DFT results

| crystal | symmetry | method | result |
|---|---|---|---|
| LiF₅ (lithium fluoride) | I4₁/amd | optB88-vdW | conventional cell volume (Z = 4) 281.5 Å³; volume per atom 11.73 Å³ |
| Co-Ag-Al compound CoAgAl₂ | P4/mmm | PBEsol | unit cell volume (4 atoms) 54.45 Å³ |
| HfAlSi (hafnium aluminum silicide) | Fdd2 | r2SCAN | unit cell volume 412.6 Å³; number of formula units Z 8 |
| HfSiO₄ | C222₁ | SevenNet-0 (machine-learned potential) | volume of the unit cell 1034 Å³; number of atoms in the cell 48 |
| FePtCo6 | Cmcm | PET-OMat-S (machine-learned potential) | volume of the conventional unit cell 373.0 Å³; number of atoms in the cell 32; volume per atom 11.65 Å³ |
| Ta-V-Sn compound TaVSn | Imma | r2SCAN | unit cell volume (Z = 4) 209.1 Å³; volume per atom 17.43 Å³ |
| Cd₂SnGeP₄ | C2 | SG4 | unit cell volume 375.3 Å³; number of formula units Z 2 |
| Sc₃CoC₄ (scandium cobalt carbide) | Immm | r2SCAN | unit cell volume (Z = 2) 176.3 Å³ |
| NaMnVO₄ (sodium manganese vanadium oxide) | Cmcm | r2SCAN | unit cell volume (28 atoms) 344.4 Å³; volume per atom 12.30 Å³ |
| Nb-Cr-Mn compound Nb₅CrMn₄ | P4/mmm | r²SCAN+rVV10 | conventional cell volume 142.4 Å³; number of formula units Z 1 |
| wurtzite GeC | P6₃mc | GFN1-xTB (tight binding) | cell volume (Z = 2) 49.71 Å³; volume per atom 12.43 Å³ |
| WReC | P63/mmc | r2SCAN | unit cell volume (Z = 4) 144.7 Å³ |